- Sr$_9$In$_4$N (I4/m): r²SCAN log moment slope with log volume 1.43, hydrostatic bulk modulus 24.0 GPa
- SrYScTe$_4$ (Pnma): r²SCAN theoretical least direct gap 0.94 eV
- ordered ZnSe$_{0.75}$S$_{0.25}$ (R3m), N$_{\mathrm{S}}$ defect, growth conditions most conducive to defect formation: r2SCAN with HSE06 band edges formation energy with Fermi level at valence band top (charge +1) 3.12 eV, formation energy with Fermi level at valence band top (charge 0) 2.79 eV, formation energy with Fermi level at valence band top (charge -1) 2.90 eV
- cubic perovskite CsCdBr$_3$ (Pm-3m): r2SCAN+rVV10 shear modulus 16 GPa, Young's modulus 40 GPa [measured: CsCdBr3 (hexagonal, P63/mmc): shear modulus 4.5 GPa (G44 = G55 component)]
- Sc$_5$Co$_4$Si$_{10}$ (P4/mbm): GGA-PBEsol superconducting temperature at other mu star (0.10) 3.6 K, superconducting temperature at other mu star (0.16) 1.3 K
- COTe (R3m), under 0.5 GPa: r2SCAN+D3(BJ) hole mass (harmonic mean over directions) 1.351 m_e
- Mn2Fe5Al (I4/mmm): PBEsol+DMFT at 600 K with a fixed double counting, paramagnetic paramagnet's gap by DMFT 0.0 eV, largest instantaneous local moment along one axis by DMFT 3.20 μB, lasting local moment by DMFT 2.78 μB
- chalcopyrite ZnSnSb$_2$(110)/cubic GaSb(110) interface: r2SCAN+rVV10 (remark: not checked against measurements) valence offset (film less substrate) 0.05 eV, conduction offset (film less substrate) -0.19 eV
- Zr$_3$Ir$_2$RhIn$_3$ (P-62m): PET-MAD-S 1.6 (machine-learned potential) lowest optical phonon at the zone centre (negative if imaginary) 89.05 cm⁻¹
- CaPa$_2$Se$_6$ (C2/m): r2SCAN+rVV10 nearest neighbours (Pa–Se) 2.75 Å, nearest neighbours (Ca–Se) 2.93 Å
- LaNiCu (C2/m): r²SCAN mean Bader basin volume (La) 22.5 Å³, mean Bader basin volume (Ni) 16.9 Å³, mean Bader basin volume (Cu) 17.7 Å³
- TiNi3 (Pmmn), at 5 GPa: LDA theoretical band gap 0.00 eV
- ordered Ga$_{0.25}$Al$_{0.75}$As (P-43m), V$_{\mathrm{As}}$ defect: r2SCAN with HSE06 band edges (remark: further charges may be stable) transition level above valence band (+3/+1) 0.25 eV, transition level below conduction band (+3/+1) 1.65 eV, transition level above valence band (+1/-1) 1.06 eV, transition level below conduction band (+1/-1) 0.84 eV
- ordered Hf$_{0.5}$Ti$_{0.5}$NbSi$_4$ (P2): SevenNet-0 (machine-learned potential) (remark: without LO-TO splitting) highest zone-center phonon frequency 336 cm⁻¹
- Ca$_3$PbH$_2$ (Cmcm): r²SCAN shear modulus 26.6 GPa, Young's modulus 64.3 GPa, Poisson ratio 0.21, density 4.10 g/cm³, hydrostatic bulk modulus 36.2 GPa, universal anisotropy index 0.36
- C13H12Cl2O6Zn (P-1): r2SCAN+rVV10 energy above hull 298 meV/atom, cohesive energy 4.80 eV/atom, density 1.85 g/cm³
- α-V$_2$O$_5$ (Pmmn), Cl$_{\mathrm{O}}$ defect, 4e site at (0.25, 0.1, 0.49), most favorable growth conditions for the defect: r2SCAN+rVV10 with HSE06 band edges (remark: further charges may be stable) formation energy with Fermi level at valence band top (charge 0) 1.75 eV
- IrCu$_3$Zn$_4$ (Pmma): r²SCAN reflectance (450 nm) 54 %, reflectance (550 nm) 63 %, reflectance (633 nm) 69 %, reflectance (650 nm) 70 %
- LaYCu4 (Immm): r²SCAN resistivity times mean free path along worst axis 22.9 ×10⁻¹⁶ Ω m²
- tetragonal PdS(100) grown on tetragonal AgInSe$_2$(101): r2SCAN+rVV10 work of separation 0.750 J/m², shortest distance across 2.31 Å, interface dipole 0.00107 eV
- Cu$_5$Ge (C2/m): r²SCAN states at the Fermi level 0.28 per eV per atom
- LiNi$_2$Si (Fm-3m): r²SCAN mean Bader charge (Li) 0.83 e, mean Bader charge (Ni) -0.47 e, mean Bader charge (Si) 0.12 e
- Cs₂PbPuO₆ (C2/m): r²SCAN effective density of valence states at 300 K 8.1e+20 per cm³, distance to the next valence band of its spin 0.00 eV, distance to the valence top of the other spin 0.02 eV
- LiAc$_2$PdO$_6$ (P2$_1$/c): r²SCAN states at the Fermi level 0.64 per eV per atom
- InAs$_3$O$_9$ (Cc): r2SCAN+SOC valence spin splitting 0.00 meV, conduction spin splitting 0.00 meV
- K$_2$LiGaAs$_2$ (Cmce): r²SCAN density 3.41 g/cm³, energy above competing phases -71 meV/atom, cohesive energy 2.70 eV/atom
- trirutile MgSb$_2$O$_6$(100) grown on cubic BaSnO$_3$(100): r2SCAN+rVV10 work of separation 1.52 J/m², shortest distance across 1.90 Å, interface dipole 2.05 eV
- I4/mcm Ta5Si3(101) on Pmc21 AlGaN2(100) [wurtzite (11-20)]: r2SCAN+rVV10 with HSE06 band edges (remark: this method failed a lab check: a barrier's change between two metals on one substrate) electron barrier 1.85 eV, hole barrier 2.54 eV
- Pmc21 ScAlN2(010) [wurtzite (10-10)] on Pm-3m BaZrO3(110): r2SCAN+rVV10 with HSE06 band edges valence offset (film less substrate) 2.04 eV, conduction offset (film less substrate) 1.57 eV
- olivine-type Ca$_2$SnS$_4$, temp. 300 K: r2SCAN+rVV10 cubic forces at classical thermal displacements percent of harmonic 20, four phonon percent of heat carrying phonons scattering 8, tunnelling percent of conductivity 7
- Al$_2$O$_3$ (Pbcn): GW (G0W0@r2SCAN) theoretical band gap 8.99 eV [measured: Al2O3 (α (sapphire), R-3c): band gap 8.8 eV]
- PtGa (P2$_1$3): r²SCAN electron phonon coupling lambda 0.25, three lowest branches share of lambda 23 %, superconducting temperature 0.00 K, superconducting temperature anisotropic 0.00 K, Sommerfeld coefficient with phonon enhancement 1.2 mJ/(K² mol of formula units), states of both spins at Fermi level 0.20 per eV per atom [measured: superconducting temperature 1.74 K (B20)]